Computed values

Crystal; Space group; Case; Functional; Result
Al2SiTe; I-42d; at 300 K; r2SCAN+rVV10; "median free path ℓ of the phonons that carry heat 190 nm; median group velocity of heat-carrying phonons 2.6 km/s; κ-weighted median phonon relaxation time 76 ps"
ScSnF7; #14; temp. 300 K; r²SCAN; "median free path ℓ of the phonons that carry heat 8.9 nm; median group velocity of heat-carrying phonons 2.7 km/s; κ-weighted median phonon relaxation time 3.2 ps"
Ca3As4; #43; temp. 300 K; r2SCAN+rVV10; "median free path ℓ of the phonons that carry heat 37 nm; median group velocity of heat-carrying phonons 2.4 km/s; κ-weighted median phonon relaxation time 14 ps"
FeRuTe4; #10; temp. 600 K; r²SCAN; "median free path ℓ of the phonons that carry heat 37 nm; median group velocity of heat-carrying phonons 2.5 km/s; κ-weighted median phonon relaxation time 15 ps"
AcTiAsO2; #63; temp. 600 K; r²SCAN; "median free path ℓ of the phonons that carry heat 6.4 nm; median group velocity of heat-carrying phonons 2.6 km/s; κ-weighted median phonon relaxation time 2.9 ps"
Ba2YSe3; #12; temp. 600 K; r2SCAN+rVV10; "median free path ℓ of the phonons that carry heat 24 nm; median group velocity of heat-carrying phonons 2.0 km/s; κ-weighted median phonon relaxation time 8.7 ps"
BaSb2O6 (barium metaantimonate); #162; temp. 600 K; r²SCAN; "median free path ℓ of the phonons that carry heat 11 nm; median group velocity of heat-carrying phonons 2.7 km/s; κ-weighted median phonon relaxation time 5.2 ps"
HfZrRh2Sb2; R3m; at 600 K; r²SCAN; "median free path ℓ of the phonons that carry heat 25 nm; median group velocity of heat-carrying phonons 2.5 km/s; κ-weighted median phonon relaxation time 8.7 ps"
Ir3Sn7; #229; temp. 300 K; r²SCAN; "median free path ℓ of the phonons that carry heat 47 nm; median group velocity of heat-carrying phonons 2.3 km/s; κ-weighted median phonon relaxation time 13 ps"
Ba2MgC6O6N6; R-3; at 600 K; r²SCAN; "median free path ℓ of the phonons that carry heat 14 nm; median group velocity of heat-carrying phonons 2.9 km/s; κ-weighted median phonon relaxation time 3.5 ps"
MnCO3 (manganous carbonate); #13; temp. 300 K; r2SCAN+U; "median free path ℓ of the phonons that carry heat 12 nm; median group velocity of heat-carrying phonons 3.1 km/s; κ-weighted median phonon relaxation time 3.4 ps"
GaS (gallium monosulfide); #166; temp. 300 K; r2SCAN+rVV10; "median free path ℓ of the phonons that carry heat 100 nm; median group velocity of heat-carrying phonons 2.5 km/s; κ-weighted median phonon relaxation time 34 ps"
paradamite (Zn2(AsO4)(OH)); -; temp. 300 K; r²SCAN; "median free path ℓ of the phonons that carry heat 25 nm; median group velocity of heat-carrying phonons 2.4 km/s; κ-weighted median phonon relaxation time 8.3 ps"
serrabrancaite (MnPO4·H2O); -; temp. 300 K; r2SCAN+U; "median free path ℓ of the phonons that carry heat 20 nm; median group velocity of heat-carrying phonons 3.2 km/s"
Ni3Mo2O8(TeO3); #12; temp. 300 K; r2SCAN+U; "median free path ℓ of the phonons that carry heat 45 nm; median group velocity of heat-carrying phonons 2.8 km/s; κ-weighted median phonon relaxation time 14 ps"
stannite Cu2CdSiTe4; #121; temp. 600 K; r2SCAN+rVV10; "median free path ℓ of the phonons that carry heat 53 nm; median group velocity of heat-carrying phonons 1.9 km/s; κ-weighted median phonon relaxation time 22 ps"
CsSb(PO4)2; #147; temp. 300 K; r²SCAN; "median free path ℓ of the phonons that carry heat 9.7 nm; median group velocity of heat-carrying phonons 2.4 km/s; κ-weighted median phonon relaxation time 4.9 ps"
La6Al2GeS14; #143; temp. 600 K; r²SCAN; "median free path ℓ of the phonons that carry heat 25 nm; median group velocity of heat-carrying phonons 2.5 km/s; κ-weighted median phonon relaxation time 7.6 ps"
Mg2Cr3TiS8; #166; temp. 600 K; r²SCAN; "median free path ℓ of the phonons that carry heat 53 nm; median group velocity of heat-carrying phonons 3.4 km/s; κ-weighted median phonon relaxation time 14 ps"
CrTeSe4; #12; temp. 300 K; r2SCAN+rVV10; "median free path ℓ of the phonons that carry heat 50 nm; median group velocity of heat-carrying phonons 2.3 km/s; κ-weighted median phonon relaxation time 19 ps"
CaMn(CO3)2; R-3; at 300 K; r2SCAN+U; "median free path ℓ of the phonons that carry heat 14 nm; median group velocity of heat-carrying phonons 3.3 km/s; κ-weighted median phonon relaxation time 3.7 ps"
LiEu2(CN2)I3; #227; temp. 300 K; r²SCAN; "median free path ℓ of the phonons that carry heat 9.6 nm; median group velocity of heat-carrying phonons 1.6 km/s; κ-weighted median phonon relaxation time 6.4 ps"
CdSnSbP; #9; temp. 300 K; r2SCAN+rVV10; "median free path ℓ of the phonons that carry heat 220 nm; median group velocity of heat-carrying phonons 2.0 km/s; κ-weighted median phonon relaxation time 100 ps"
Gd6IrO12; R-3; at 300 K; r²SCAN; "median free path ℓ of the phonons that carry heat 53 nm; median group velocity of heat-carrying phonons 2.7 km/s; κ-weighted median phonon relaxation time 17 ps"
MnZr(AsO4)2; #119; temp. 600 K; r2SCAN+U; "median free path ℓ of the phonons that carry heat 11 nm; median group velocity of heat-carrying phonons 3.3 km/s; κ-weighted median phonon relaxation time 2.8 ps"
Ca10(PO4)6Te; P-3; at 300 K; r²SCAN; "median free path ℓ of the phonons that carry heat 3.7 nm; median group velocity of heat-carrying phonons 2.1 km/s; κ-weighted median phonon relaxation time 1.5 ps"
BaCoOsO6; #149; temp. 600 K; r2SCAN+U; "median free path ℓ of the phonons that carry heat 9.5 nm; median group velocity of heat-carrying phonons 2.5 km/s; κ-weighted median phonon relaxation time 3.9 ps"
ScAl3N4; Cm; at 300 K; r²SCAN; "median free path ℓ of the phonons that carry heat 130 nm; median group velocity of heat-carrying phonons 5.0 km/s; κ-weighted median phonon relaxation time 24 ps"
MnTi(BO3)2; #148; temp. 600 K; r2SCAN+U; "median free path ℓ of the phonons that carry heat 9.7 nm; median group velocity of heat-carrying phonons 4.1 km/s; κ-weighted median phonon relaxation time 2.1 ps"
NaAlO2 (sodium aluminum dioxide); #33; temp. 300 K; r²SCAN; "median free path ℓ of the phonons that carry heat 56 nm; median group velocity of heat-carrying phonons 4.0 km/s; κ-weighted median phonon relaxation time 11 ps"
Mn2GaCr3Se8; #166; temp. 300 K; r²SCAN; "median free path ℓ of the phonons that carry heat 110 nm; median group velocity of heat-carrying phonons 2.4 km/s; κ-weighted median phonon relaxation time 37 ps"
Mo2Te3Se; P3m1; at 600 K; r2SCAN+rVV10; "median free path ℓ of the phonons that carry heat 48 nm; median group velocity of heat-carrying phonons 2.3 km/s; κ-weighted median phonon relaxation time 16 ps"